With r2SCAN with HSE06 band edges, we obtain for the ScAg/4H-SiC(000-1) metal-semiconductor junction (remark: this method failed its lab check) an n-type Schottky barrier of 1.16 eV and a p-type Schottky barrier of 1.98 eV.

Calculations on C17H13N3O2S [P-1] with r2SCAN+rVV10 yield a hole eff. mass (a direction) of 3.8 mₑ.

Calculations on the F_O defect in scheelite lutetium niobate with r2SCAN with HSE06 band edges yield a ZPL energy for hole capture by the 0 charge state of 4.12 eV, a lattice reorganization energy λ (h⁺ capture, initial q = 0) of 0.96 eV, a mean energy of the phonons coupled to hole capture by a centre of charge 0 of 73 meV, a lower-bound estimate of the Huang–Rhys parameter S for hole trapping in charge state 0 of 13.2, a crossing-point barrier for nonradiative multiphonon hole capture by the center in charge state 0 of 2.59 eV and an emission peak energy for radiative hole capture in charge state 0 of 3.16 eV.

Calculations on a Vac_Hf-Si_Hf pair in hafnia [Pca21] with HSE06 hybrid DFT (remark: Si_Hf–v_Hf(-4) may not be converged; v_Hf(-4) may not be converged; v_Hf can rearrange into a lower defect) yield an Eb (positive = bound) for (Si_Hf–Vac_Hf)^4- formed from Si_Hf^0 + Vac_Hf^4- of 1.41 eV.

With r2SCAN with HSE06 band edges, we obtain for the HfCo2/4H-SiC(0001) metal-semiconductor junction (remark: this method failed its lab check) an n-type Schottky barrier of 1.36 eV and a p-type Schottky barrier of 1.77 eV.

Calculations on a N_i-C_i pair in silicon with r2SCAN meta-GGA (remark: at or just beyond a band edge in HSE06) yield a (+/0) level relative to the valence band maximum of -0.19 eV.

Calculations on V7Sn [I4/mmm] with r2SCAN meta-GGA yield an intensity reflection coefficient at 450 nm of 51 %, an intensity reflection coefficient at 550 nm of 52 %, an intensity reflection coefficient at 633 nm of 54 % and an intensity reflection coefficient at 650 nm of 55 %.

With BEEF-vdW, we obtain for galenobismutite (PbBi2S4) (remark: it relaxed far from the starting structure) an enthalpy of formation of -0.44 eV per atom.

With DFT (PBEsol), we obtain for RbIrSbO6 [P312] (remark: doubtful) an enthalpy of formation of -1.20 eV per atom.

Calculations on BaPd2Si [P63/mmc] with r2SCAN meta-GGA yield a mean Bader effective charge QB of Ba of 1.27 e, a mean Bader effective charge QB of Pd of -0.70 e and a mean Bader effective charge QB of Si of 0.13 e.

Calculations on Y2HfO5 [Pnma] (calculated at 600 K) with r2SCAN meta-GGA yield a median free path ℓ of the phonons that carry heat of 20 nm, a median velocity of the phonons responsible for heat conduction of 2.9 km/s and a median lifetime of heat-carrying phonons of 6.5 ps.

With r2SCAN+rVV10 shifted to the HSE06 gap, we obtain for MgPSeS2 [C2/m] an index of refraction at 589 nm almost perpendicular to the ab-plane of 2.23, a refractive index along the b axis at 589 nm of 2.53 and a refractive index at 589 nm in a direction 4° from the a axis of 2.57.

Calculations on LaYPSe [R3m] with r2SCAN+rVV10 yield a DOS(EF) of 0.36 per eV per atom.

Calculations on C8H12MnN10O2 [Cc] with r2SCAN+rVV10 yield a magnetic moment per atom of 0.00 μ_B/atom.

Calculations on Zr6PtPd [Pm-3] with r2SCAN meta-GGA yield an a-axis lattice constant of 5.458 angstrom, a density of 8.670 g/cc, an average nearest-neighbor distance of 2.786 angstrom and an average distance between Zr and its 14 nearest neighbours of 3.171 angstrom.

Calculations on Ti3PtZn2 [P4mm] with r2SCAN+SOC yield a mL(Pt) with spins along the c direction of 0.009 μ_B and a mL(Pt) with spins along the a direction of 0.006 μ_B.